Simulation summary

Compound, Symmetry, Functional, Result
bct Si, "I4/mmm, tetragonal", Tersoff (force field), unit cell volume 170.3 Å³; number of atoms in the cell 8; volume per atom 21.29 Å³
SrTiN2 (strontium titanium nitride), "P4/nmm, tetragonal", DFT-HSE06, cell volume (Z = 2) 115.0 Å³
MgSnO3 (magnesium tin oxide), "C2/m, monoclinic", PET-OMAD-S (machine-learned potential), unit cell volume (Z = 4) 236.9 Å³
zircon-type YbAsO4, -, DFT-PBEsol, unit cell volume 300.7 Å³; number of formula units Z 4
Ag2B2Te3Se, "C2, monoclinic", DFT-r2SCAN, volume of the conventional unit cell (16 atoms) 366.1 Å³
Ti5Zn2Al intermetallic, "I4/mmm, tetragonal", DFT-PBEsol, cell volume (16 atoms) 247.7 Å³; volume per atom 15.48 Å³
MgFe5O9 (magnesium iron oxide), "P-1, triclinic", r²SCAN+U, unit cell volume (Z = 2) 304.2 Å³; volume per atom 10.14 Å³
Ti2CN, "R-3m, rhombohedral", DFT-PBEsol, "unit cell volume (hexagonal axes, 12 atoms) 115.1 Å³"